First-principles data

formula	symmetry	theory	remark	result
ZnAlTaO$_5$ (zinc aluminum tantalum oxide)	Cc	DFT-r2SCAN	-	unit cell volume (Z = 4) 329.9 Å³; volume per atom 10.31 Å³
hexagonal GaS	-	PET-MAD-S 1.6+D3(BJ) (machine-learned potential)	-	unit cell volume (8 atoms) 171.2 Å³
intermetallic AgCu$_5$	P4/mmm	rev-vdW-DF2	-	unit cell volume 76.08 Å³; number of formula units Z 1; volume per atom 12.68 Å³
Rb2CuNi3F12	R-3m	r²SCAN+U	-	unit cell volume (hexagonal axes, Z = 3) 769.5 Å³; volume per atom 14.25 Å³
c-ZrO$_2$	-	DFT (LDA)	-	unit cell volume (12 atoms) 126.9 Å³
Ba$_2$MgTe$_2$F$_2$	P-4m2	DFT-HSE06	-	unit cell volume 198.4 Å³; number of atoms in the cell 7
Cs$_5$PdP$_2$ (cesium palladium phosphide)	Cmcm	DFT-r2SCAN	-	unit cell volume 1942 Å³; number of atoms in the cell 32
CaSc2Ru	P4/mmm	optB88-vdW	-	unit cell volume (Z = 1) 94.46 Å³
intermetallic Zr$_5$VAu$_2$	P-4m2	DFT-PBEsol	not the ground state	unit cell volume (Z = 1) 153.5 Å³
Li$_3$FeV$_4$O$_{12}$ (lithium iron vanadium oxide)	P1	r²SCAN+U	-	unit cell volume 237.2 Å³; number of formula units Z 1
InGaAlBP$_4$	I-4	PET-MAD-S 1.6 (machine-learned potential)	-	unit cell volume (16 atoms) 303.8 Å³; volume per atom 18.99 Å³
AgInSe$_2$ (silver indium selenide)	R3m	DFT-r2SCAN	-	unit cell volume (hexagonal axes) 339.8 Å³; number of atoms in the cell 12